## GeSi3O8 in No. 71
WC results
volume of the conventional unit cell: 200.2 Å³
number of formula units Z: 2

## ZrIrB in No. 51
r²SCAN results
volume of the conventional unit cell: 242.8 Å³
number of atoms in the cell: 18
volume per atom: 13.49 Å³

## BaCd2As2 in I4/mmm
r²SCAN results
volume of the conventional unit cell (10 atoms): 266.1 Å³
volume per atom: 26.61 Å³

## HfCoNiSi2 in C2/m
MACE-MPA-0 (machine-learned potential) results
volume of the conventional unit cell: 271.2 Å³
number of formula units Z: 4